When Au$_4$Ba$_3$CdLi$_3$ in Cm (in the Ba$_3$Mg$_3$CdAu$_4$ lattice) is calculated with DFT (PBEsol), the D(E) averaged from about 0.4 eV below to about 0.4 eV above E$_F$ is 0.520 states/eV per atom.